DFT results

Ga$_{6}$Ir$_{5}$Ni in P2/m
functional: r²SCAN
main component V$_{zz}$ of the EFG tensor at Ni: -0.61 ×10²¹ V/m²
η of the EFG at Ni: 0.56
unsigned quadrupole coupling constant (QCC) of Ni: 2.41 MHz
highest Ni NQR frequency: 1.27 MHz

Pd2GeO6 in C2/m
functional: rVV10
lowest optical phonon frequency at Γ (imaginary shown as negative): 123.3 cm-1

CoH10As4O16 in P-1
functional: r2SCAN+U+rVV10
Bader partial charge averaged over Co sites: 1.50 e
Bader partial charge averaged over H sites: 0.66 e
Bader partial charge averaged over As sites: 2.85 e
Bader partial charge averaged over O sites: -1.22 e

Ni(OH)F in R3m
functional: r2SCAN+U+rVV10
valence-band separation E$_{v1}$ − E$_{v2}$ within the VBM spin channel: 0.00 eV

Ru$_{2}$LaGeC in Cmcm
functional: r²SCAN
average Bader volume of La: 19.6 Å³
average Bader volume of Ru: 17.7 Å³
average Bader volume of Ge: 16.2 Å³
average Bader volume of C: 12.0 Å³

Zn$_{4}$BeS$_{3}$Te$_{2}$ in R3m, +1% biaxial strain in the (10-10) plane
functional: r²SCAN
calculated lowest direct band-gap energy E$_{dir}$: 0.837 eV

Mg$_{2}$LaGeSi in I4mm
functional: r²SCAN
Bader partial charge averaged over La sites: 1.41 e
Bader partial charge averaged over Mg sites: 1.50 e
Bader partial charge averaged over Ge sites: -2.20 e
Bader partial charge averaged over Si sites: -2.21 e

simple cubic barium bismuthate
functional: r²SCAN
main component V$_{zz}$ of the EFG tensor at Ba: 0.00 ×10²¹ V/m²
main component V$_{zz}$ of the EFG tensor at Bi: 0.00 ×10²¹ V/m²
main component V$_{zz}$ of the EFG tensor at O: 10.9 ×10²¹ V/m²
η of the EFG at O: 0.00
unsigned quadrupole coupling constant (QCC) of O: 6.77 MHz
highest O NQR frequency: 2.03 MHz

PtVSSe$_{3}$ in P3m1
functional: r2SCAN+D3(BJ)
D$_{calc}$: 7.085 g/cc
mean nearest-neighbour (NN) spacing: 2.468 Å
unit cell dimension a: 3.589 Å
unit-cell edge length c: 10.82 Å
⟨d$_{NN}$⟩ (V site, 6-fold coordination): 2.478 Å

Pt$_{6}$Rh$_{2}$Co in C2/m
functional: r²SCAN
orbital-resolved DOS at E$_{F}$ for Co 3d (eV⁻¹ per Co atom): 0.98
orbital-resolved DOS at E$_{F}$ for Rh 4d (eV⁻¹ per Rh atom): 1.19
orbital-resolved DOS at E$_{F}$ for Pt 5d (eV⁻¹ per Pt atom): 0.82

Nb2PtS4Se2 in P3m1
functional: GFN1-xTB (tight binding)
lowest optical phonon frequency at Γ (imaginary shown as negative): -103.9 cm-1

InGeO$_{3}$ in P$\bar{3}$1m
functional: GW (G₀W₀@r2SCAN)
calculated min. direct gap: 3.76 eV
renormalisation factor Z at the valence-band maximum: 0.78
Z$_{CBM}$: 0.82
calculated electronic band gap E$_{g}$ with SOC included: 3.52 eV
calculated smallest direct gap including spin–orbit coupling (SOC): 3.76 eV